Simulation summary

Crystal & Space group & System & Functional & Remark & Result \\
\hline
(0001)-oriented rhombohedral ScFe$_{6}$Ge$_{4}$ surface & R$\bar{3}$m, #166 & 13.1 Å film & PBEsol+DMFT & not the ground state & Sommerfeld constant 319.8 mJ/(mol K²) \\
BaAl2Ge2 & I4/mmm & - & r²SCAN & - & energy above hull (E$_{hull}$) 11 meV per atom; crystal binding energy relative to isolated atoms 3.88 eV per atom; density of states at the Fermi level 0.19 per eV per atom; unrenormalised electronic heat capacity coefficient 2.20 mJ/(mol K²); density ρ 4.70 g/cm3 \\
cubic AgCoP & F$\bar{4}$3m, #216 & - & PBEsol+DMFT & - & Sommerfeld constant 16.323 mJ/(mol K²) \\
glassy SiB (2.318 g/cc) & - & - & r2SCAN+rVV10 & a learned potential made the glass & S$_{vib}$(300 K) 1.76 k_B per atom; zero-point energy 84.6 meV per atom \\
tetragonal Be$_{2}$SbI & I$\bar{4}$2d, #122 & - & r2SCAN, harmonic & - & upper-to-lower edge frequency ratio of the lowest phonon band gap (r2SCAN, 1 if no gap) 1.3; zero-point energy (ZPE) calculated with r2SCAN 45.2 meV per atom; lattice vibrational entropy (r2SCAN, T = 298 K) 121.6 J/(mol K) \\
orthorhombic Co$_{2}$Pt$_{2}$Ni & Imm2, #44 & - & PBEsol+DMFT & - & Sommerfeld constant 84.00 mJ/(mol K²) \\
orthorhombic Sc$_{2}$RhO$_{5}$ & Pmn2$_{1}$, #31 & - & PET-OMat, harmonic, on a structure that the potential relaxed and DFT didn't & - & first phononic band gap edge ratio from a machine-learned interatomic potential (upper/lower, 1 when there is no gap) 1; vibrational zero-point energy calculated with a machine learning force field 69.3 meV per atom; vibrational entropy at 298 K by a learned potential 133.6 J/(mol K) \\
BaRh2GaAs & I4mm & -0.5% biaxial strain in the (100) plane & PBEsol+DMFT & - & Sommerfeld constant 3.540 mJ/(mol K²) \\
orthorhombic Sc$_{11}$Mg$_{9}$Co$_{4}$ & Cmmm, #65 & - & r²SCAN & - & energy above hull (E$_{hull}$) 61 meV per atom; crystal binding energy relative to isolated atoms 3.38 eV per atom; density of states at the Fermi level 0.68 per eV per atom; unrenormalised electronic heat capacity coefficient 38.6 mJ/(mol K²); density ρ 3.16 g/cm3 \\
tetragonal V$_{3}$Te$_{2}$ & I4/mmm, #139 & - & PBEsol+DMFT & - & Sommerfeld constant 11.775 mJ/(mol K²) \\
tetragonal Zr$_{2}$Co$_{3}$NiSi$_{4}$ & P$\bar{4}$m2, #115 & - & PBEsol+DMFT & - & Sommerfeld constant 21.29 mJ/(mol K²) \\
monoclinic Zr$_{8}$Co$_{2}$N & C2/m, #12 & +1.2% uniaxial strain along [010] & PBEsol+DMFT & - & Sommerfeld constant 29.93 mJ/(mol K²) \\
tetragonal Ni$_{3}$GeTe$_{4}$ & I$\bar{4}$2m, #121 & - & PBEsol+DMFT & - & Sommerfeld constant 19.960 mJ/(mol K²) \\
tetragonal Sr$_{2}$MgAg$_{3}$Al$_{4}$ & P$\bar{4}$m2, #115 & - & r²SCAN & - & energy above hull (E$_{hull}$) 67 meV per atom; crystal binding energy relative to isolated atoms 3.04 eV per atom; density of states at the Fermi level 0.51 per eV per atom; unrenormalised electronic heat capacity coefficient 12.1 mJ/(mol K²); density ρ 4.63 g/cm3 \\
orthorhombic Sr$_{2}$MgCuZn$_{2}$ & Ibam, #72 & - & r²SCAN & - & energy above hull (E$_{hull}$) 62 meV per atom; crystal binding energy relative to isolated atoms 2.14 eV per atom; density of states at the Fermi level 0.53 per eV per atom; unrenormalised electronic heat capacity coefficient 7.50 mJ/(mol K²); density ρ 4.16 g/cm3 \\
tetragonal Ti$_{2}$RuAl & P4/mmm, #123 & - & r²SCAN & - & energy above hull (E$_{hull}$) 92 meV per atom; crystal binding energy relative to isolated atoms 5.36 eV per atom; density of states at the Fermi level 0.69 per eV per atom; unrenormalised electronic heat capacity coefficient 6.48 mJ/(mol K²); density ρ 6.14 g/cm3 \\
hexagonal YMg$_{6}$Ag$_{4}$ & P$\bar{6}$m2, #187 & - & r²SCAN & - & energy above hull (E$_{hull}$) 49 meV per atom; crystal binding energy relative to isolated atoms 2.51 eV per atom; density of states at the Fermi level 0.49 per eV per atom; unrenormalised electronic heat capacity coefficient 12.6 mJ/(mol K²); density ρ 4.82 g/cm3 \\
orthorhombic Y$_{4}$Ge$_{3}$Si & Pmm2, #25 & - & r²SCAN & - & energy above hull (E$_{hull}$) 5 meV per atom; crystal binding energy relative to isolated atoms 5.05 eV per atom; density of states at the Fermi level 0.44 per eV per atom; unrenormalised electronic heat capacity coefficient 8.32 mJ/(mol K²); density ρ 5.56 g/cm3 \\
orthorhombic V$_{6}$WMo$_{5}$ & Immm, #71 & - & r²SCAN & - & energy above hull (E$_{hull}$) 2 meV per atom; crystal binding energy relative to isolated atoms 5.47 eV per atom; density of states at the Fermi level 0.66 per eV per atom; unrenormalised electronic heat capacity coefficient 18.6 mJ/(mol K²); density ρ 9.37 g/cm3; formation energy with SOC -0.119 eV per atom \\
orthorhombic AuF$_{4}$ & Fdd2, #43 & - & r²SCAN & - & phonon entropy at 50 K 19.5 J/(mol K); phonon entropy at 100 K 50.0 J/(mol K); phonon entropy at 200 K 101.0 J/(mol K); phonon entropy at 298 K 140.0 J/(mol K); phonon entropy at 600 K 219.0 J/(mol K); phonon entropy at 1000 K 280.5 J/(mol K) \\
tetragonal La$_{2}$Pt$_{4}$Zn$_{3}$Sn & P$\bar{4}$m2, #115 & - & r²SCAN & - & energy above hull (E$_{hull}$) 46 meV per atom; crystal binding energy relative to isolated atoms 4.71 eV per atom; density of states at the Fermi level 0.57 per eV per atom; unrenormalised electronic heat capacity coefficient 13.4 mJ/(mol K²); density ρ 11.35 g/cm3; formation energy with SOC -0.866 eV per atom \\
CuAl2-type Ta2Ni & I4/mcm & - & PBEsol+DMFT & - & Sommerfeld constant 7.803 mJ/(mol K²) \\
tetragonal rutile VO$_{2}$ & - & +2.25% shear strain between [110] and [001] & PBEsol+DMFT & - & Sommerfeld constant 20.835 mJ/(mol K²) \\
(110)-oriented tetragonal Hf$_{5}$TaFe$_{4}$ surface & P4/mmm, #123 & 6.6 Å film & PBEsol+DMFT & - & Sommerfeld constant 33.89 mJ/(mol K²) \\
orthorhombic EuSn & Cmcm, #63 & - & r²SCAN & - & energy above hull (E$_{hull}$) 0.0 meV per atom; crystal binding energy relative to isolated atoms 3.53 eV per atom; density of states at the Fermi level 0.68 per eV per atom; unrenormalised electronic heat capacity coefficient 3.20 mJ/(mol K²); density ρ 6.97 g/cm3; formation energy with SOC -0.813 eV per atom \\
triclinic La$_{3}$AuGe & P$\bar{1}$, #2 & - & r²SCAN & - & energy above hull (E$_{hull}$) 84 meV per atom; crystal binding energy relative to isolated atoms 4.56 eV per atom; density of states at the Fermi level 0.71 per eV per atom; unrenormalised electronic heat capacity coefficient 8.40 mJ/(mol K²); density ρ 7.58 g/cm3; formation energy with SOC -0.754 eV per atom \\
tetragonal ScPt$_{2}$Au & I4/mmm, #139 & - & r²SCAN & - & energy above hull (E$_{hull}$) 57 meV per atom; crystal binding energy relative to isolated atoms 5.63 eV per atom; density of states at the Fermi level 0.33 per eV per atom; unrenormalised electronic heat capacity coefficient 3.16 mJ/(mol K²); density ρ 15.89 g/cm3; formation energy with SOC -0.912 eV per atom \\
Y3Co2B2N3 & I4/mmm & - & r²SCAN & - & energy above hull (E$_{hull}$) 0.0 meV per atom; crystal binding energy relative to isolated atoms 6.17 eV per atom; density of states at the Fermi level 0.20 per eV per atom; unrenormalised electronic heat capacity coefficient 4.6 mJ/(mol K²); density ρ 6.26 g/cm3 \\
NiAs-type VTe & - & - & harmonic phonons (r2SCAN, with PBEsol+U's Born charges) & - & upper-to-lower edge frequency ratio of the lowest phonon band gap (r2SCAN, 1 if no gap) 1.05; zero-point energy (ZPE) calculated with r2SCAN 28.0 meV per atom; lattice vibrational entropy (r2SCAN, T = 298 K) 70.6 J/(mol K); C$_{V}$(298 K) from r2SCAN harmonic phonons 47.6 J/(mol K) \\
monoclinic MgSb$_{2}$F$_{12}$ & C2, #5 & - & r2SCAN+rVV10 & - & Cv (T = 50 K) 58 J/(mol K); Cv (T = 100 K) 142 J/(mol K); Cv (T = 200 K) 246 J/(mol K); Cv (T = 298 K) 297 J/(mol K); Cv (T = 600 K) 351 J/(mol K); Cv (T = 1000 K) 364 J/(mol K) \\
CsMnGa2(PO4)3·2H2O & C2/c & - & r2SCAN+U & - & phonon entropy at 50 K 38 J/(mol K); phonon entropy at 100 K 118 J/(mol K); phonon entropy at 200 K 280 J/(mol K); phonon entropy at 298 K 418 J/(mol K); phonon entropy at 600 K 732 J/(mol K); phonon entropy at 1000 K 1007 J/(mol K) \\
cubic ZrFe$_{4}$Pd & F$\bar{4}$3m, #216 & - & PBEsol+DMFT & - & Sommerfeld constant 181.80 mJ/(mol K²) \\